Simulation summary

WC predicts that strontium copper oxide (SrCu3O4) [Cmmm] (remark: doubtful) has a volume of the unit cell of 212.1 Å³ and a number of atoms in the cell of 16. r²SCAN+D4 predicts that anti-CdCl2-type Y2C has a unit cell volume (hexagonal axes, Z = 3) of 206.9 Å³. HSE06 predicts that iron germanide (FeGe) [Pm-3m] has a cell volume (Z = 1) of 22.90 Å³ and a volume per atom of 11.45 Å³. r²SCAN+rVV10 gives calcium iridium oxide (Ca2IrO5) [Pnma] a cell volume V (Z = 4) of 393.9 Å³ and a volume per atom of 12.31 Å³. r²SCAN+rVV10 predicts that Na3VS2Se2 [Fmm2] has a cell volume of 729.6 Å³ and a number of formula units Z of 4. PBEsol gives intermetallic Ta3WMo2 [Cmmm] a volume of the conventional unit cell (12 atoms) of 196.7 Å³. r2SCAN gives intermetallic LiCaAl4 [R-3m] a unit cell volume (hexagonal axes) of 713.2 Å³, a number of atoms in the cell of 36 and a volume per atom of 19.81 Å³. r2SCAN gives intermetallic Mg13Pt2 [P-1] a unit-cell volume of 315.2 Å³ and a number of atoms in the cell of 15.